At the rVV10 level, triclinic HfSe$_{8}$Sn$_{2}$Zr (P$\bar{1}$, triclinic) (remark: doubtful: it relaxed to a cell whose proportions differ from the given one's by over 8%) shows a unit cell volume (12 atoms) of 325.3 Å³.

At the r²SCAN level, orthorhombic AuRb$_{3}$Sn$_{4}$ (Pmmn, orthorhombic) shows a cell volume V (Z = 2) of 636.8 Å³ and a volume per atom of 39.80 Å³.

According to SevenNet-0 (machine-learned potential), tetragonal FeIr$_{3}$Ta$_{4}$ (I4/mmm, tetragonal) has a unit cell volume (16 atoms) of 254.3 Å³.

At the PET-OMAD-S+D3(BJ) (machine-learned potential) level, double perovskite Ba$_{2}$MgO$_{6}$W shows a conventional cell volume of 516.2 Å³ and a number of formula units Z of 4.

At the r²SCAN level, Y3Zr5O3N4 (R3m) shows a unit-cell volume (hexagonal axes, Z = 3) of 618.3 Å³.

According to r2SCAN+D3(BJ), trigonal MgN$_{2}$Sn (P3m1, trigonal) has a cell volume of 55.33 Å³ and a number of formula units Z of 1.

At the r²SCAN level, BaZrP2O8 (P-3m1) shows a conventional cell volume of 181.7 Å³, a number of formula units Z of 1 and a volume per atom of 15.14 Å³.

At the r2SCAN+rVV10 level, orthorhombic MnTaV (Imma, orthorhombic) shows a volume of the unit cell (Z = 4) of 165.3 Å³.